With r2SCAN+rVV10, we obtain for Pu₃Br₇F (space group Cm, #8) a shortest Pu–F bond length of 2.43 Å and a shortest Pu–Br bond length of 2.88 Å. With r2SCAN, we obtain for V₂SiC (space group P6₃/mmc, #194) a K0 of 220 GPa. With r2SCAN, we obtain for Sr₁₁Re₄O₂₄ (space group I4₁/a, #88) a theoretical minimum direct energy gap of 0.15 eV and a theoretical electronic band gap Eg with SOC included of 0.06 eV. Calculations on Sc₃As₂Se (space group Immm, #71) with r2SCAN yield a ħω_p (intraband, unscreened) of 4.12 eV, a minimum Drude plasma frequency over polarization directions of 4.00 eV, a lowest plasmon frequency of 1.11 eV, a width Δ(ħω) of the transparency band above the plasmon of 0.00 eV, a total solar absorptance of an opaque surface of 61 % and a VLT (10 nm film) of 44 %. With r2SCAN, we obtain for TbFeC₂ (space group Amm2, #38) a density of states at the Fermi energy of 0.033 per eV per atom. With r2SCAN+rVV10, we obtain for AgMgGaTe₃ (space group Cc, #9) an enthalpy of formation of -0.5 eV atom⁻¹. Calculations on TaPt₁₂Sn₃ (space group P4/mmm, #123) with r2SCAN yield a 5p orbital population per Sn atom (occupied states) of 2.5 and an occupied Sn 5p band centre relative to EF of -5.67 eV. With PBEsol, we obtain for Sn₂Bi₂Te₅ (space group Cm, #8) a cell volume per atom of 34 Å³/atom. With r2SCAN, we obtain for HoVB₄ (space group Pbam, #55) a σ_abs/V for a small spherical nanoparticle in water at λ = 400–700 nm of 14 μm²/μm³ and a σ_abs/V for a small spherical nanoparticle in water at λ = 700–1350 nm of 5.0 μm²/μm³. Calculations on TiNi₅P (space group P4/mmm, #123) with HISS yield a minimum optical phonon frequency ω_min at the Γ point (imaginary modes negative) of 156.5 cm⁻¹. Calculations on MnAg₂AuS₄ (space group I4̄2m, #121) (ε_biax = -0.5% in the (001) plane) with SCAN+rVV10 yield a magnetic moment per atom of 0.3 μ_B/atom. With r2SCAN+rVV10, with faces that a learned potential relaxed and DFT didn't, we obtain for KLaTi3Bi3Sb2 (space group C2/m) an E_f (5 nm NP, from slabs relaxed by MLIP, not DFT) of -0.539 eV atom⁻¹. With r2SCAN, we obtain for the (11-1) surface of Cu2ZnSiTe3S (space group Cm) (ending in half a plane of Zn over S, from the bulk band edges) a surface ionisation energy of 5.2 eV. With r2SCAN+U, we obtain for Sr₄Ti₃TaO₁₂ (space group Im3̄m, #229) a Fermi-level density of states g(EF) in the presence of SOC of 0.15 per eV per atom. Calculations on CaCo2GeC (space group Cmcm) with r2SCAN yield an interband contribution to ε2 at 0.5 eV of 28, an interband contribution to ε2 at 0.75 eV of 28, an interband contribution to ε2 at 1 eV of 22, an interband contribution to ε2 at 1.25 eV of 21, an interband contribution to ε2 at 1.5 eV of 18 and an interband contribution to ε2 at 2 eV of 21. With r2SCAN, we obtain for yttrium indium oxide (space group P6₃/mmc, #194) a frequency of the strongest IR mode of 296 cm⁻¹, a highest infrared intensity among the vibrational modes of 1932 km/mol, an infrared intensity sum of 3673 km/mol and a highest LO frequency of the IR-active modes of 629 cm⁻¹. Calculations on Ca₂Ni₂Rh₃B₄ (space group Fmmm, #69) with r2SCAN (remark: metallic, and in good metals electrons carry most of the heat) yield an electronic heat conductivity λe at room temperature by the Wiedemann–Franz–Lorenz law of 33 W/m·K, a Pugh's ductility index (B/G) of 2.74, a P-wave velocity VP of 6.28 km s⁻¹, a vt of 3.11 km s⁻¹, an average sound speed v_avg of 3.49 km s⁻¹, a T_Debye of 442 K and a minimum lattice thermal conductivity of 1.3 W/m·K. With r2SCAN, we obtain for CuMgZn₂Se₄ (space group I4̄2m, #121) a root-mean-square displacement of selenium along the c axis at 298 K of 0.109 Å and a root-mean-square displacement of selenium perpendicular to the c axis at 298 K of 0.111 Å. With r2SCAN+rVV10 shifted to the HSE06 gap, we obtain for RbCeGaS₄ (space group P2₁/m, #11) a theoretical excess of the optical onset over the energy gap of 0.01 eV, a direct absorption onset at α = 10 μm⁻¹ of 1.94 eV, a coefficient of direct absorption for 589 nm light of 17 per μm and an ideal PCE at 0.5 μm absorber thickness (direct transitions only) of 33.1 %. Calculations on a F monovacancy in Rb₂NaAl₆F₂₁ (space group C2, #5) (on the 4c site with fractional coordinates (0.14, 0.72, 0.12)) with HSE06 (remark: By its imaginary polar vibration the perfect crystal would distort at 0 K, and these numbers are for the undistorted form) yield an ε(0/+1) − Ev of 7.38 eV, an Ec − ε(0/+1) of 2.19 eV, an ε(-1/0) − Ev of 8.24 eV and an Ec − ε(-1/0) of 1.32 eV. With r2SCAN with HSE06 band edges, we obtain for a F monovacancy in scheelite-type CaZnF₄ (optimal growth conditions for forming the defect) a formation energy at the VBM for charge state +1 of -4.13 eV, a formation energy at the VBM for charge state 0 of 1.98 eV and a formation energy at the VBM for charge state -1 of 7.44 eV. With LDA, we obtain for ordered InP₀.₅As₀.₂₅Sb₀.₂₅ (space group P3m1, #156) (at 4 gigapascals) a minimum optical phonon frequency ω_min at the Γ point (imaginary modes negative) of 23.85 cm⁻¹. With HSE06, we obtain for N substituting for Te in monoclinic arsenic tritelluride (4i site at (0.13, 0, 0.97)) an ε(-1/0) − Ev of 0.00 eV and an Ec − ε(-1/0) of 0.76 eV. With r2SCAN+U, we obtain for copper cobaltite (space group Imma, #74) (300 K) a phonon frequency below which 50% of the heat is carried for a grain size of 100 nm of 120 cm⁻¹ and a phonon frequency below which 90% of the heat is carried for a grain size of 100 nm of 285 cm⁻¹. Calculations on MgPt₂Si₂ (space group C2/m, #12) with r2SCAN yield a modulus of elasticity in shear of 59.8 GPa, a Young modulus of 158 GPa, a ν of 0.32, a crystallographic density Dx of 9.49 g/cm³, a bulk modulus of 144 GPa and a universal anisotropy of 1.0. Calculations on NaPb₂GaBr₆ (space group R3, #146) with r2SCAN+rVV10 yield an ab-plane hole mass of 2.3 m_0 and a mh* along c of 1.7 m_0. Calculations on NaRhSe2 (space group R-3m) with PBEsol+DMFT yield a largest lasting magnetic moment of any d shell in the paramagnetic regime of 0.022 Bohr magnetons and a largest instantaneous d-shell magnetic moment of 1.164 Bohr magnetons. Calculations on BaSr2In2As4 (space group C2/m) with r2SCAN+rVV10 yield a modulus of elasticity in shear of 22.5 GPa, a Young modulus of 57.0 GPa, a ν of 0.27, a crystallographic density Dx of 5.35 g/cm³, a bulk modulus of 40.4 GPa and a universal anisotropy of 0.81. Calculations on Sr₃NiC₄ (space group C2/m, #12) with r2SCAN yield a density of states at the Fermi energy of 0.36 per eV per atom. Calculations on Zr2CrPt (space group P4/mmm) with r2SCAN yield a resistivity–mean free path product along the worst axis of 15.0 ×10⁻¹⁶ Ω m² and a spin polarisation of the current of -10 %. Calculations on Rb₂HgO₂ (space group I4/mmm, #139) with r2SCAN shifted to the HSE06 gap yield an ordinary-ray index of refraction at a wavelength of 589 nm of 1.70 and a n (E ∥ c, λ = 589 nm) of 2.08. With r2SCAN+rVV10, we obtain for InSn₂Bi (space group R3m, #160) a shortest In–Sn bond length of 3.02 Å and a shortest Sn–Bi bond length of 3.17 Å.